[r²SCAN] CsSbO(OH)4 (space group P-1): highest infrared-active longitudinal optical mode frequency = 3700 1/cm
[r²SCAN] Bi2ZnB2O7 (space group Pba2): highest infrared-active longitudinal optical mode frequency = 1421 1/cm
[r²SCAN] OsPS (space group P21/c): highest infrared-active longitudinal optical mode frequency = 474 1/cm
[r2SCAN and r2SCAN+rVV10] BaAgAs (space group P-6m2): highest infrared-active longitudinal optical mode frequency = 185 1/cm